Computed values

In2BSb3 [P-3m1]; PBEsol; volume of the unit cell (Z = 1) 140.8 Å³
ordered Si2.5Ge0.5C2 [Imm2]; r²SCAN; volume of the unit cell (20 atoms) 238.4 Å³
beryllium sulfate (BeSO4) [I-4]; PET-MAD (a learned potential that was trained on r2SCAN), at its own relaxed structure and not DFT's; volume of the unit cell 139.7 Å³; number of formula units Z 2; volume per atom 11.64 Å³
Mg3ZnO4 [P4/mmm]; rigid-ion Morse (force field); volume of the unit cell 75.28 Å³; number of formula units Z 1; volume per atom 9.409 Å³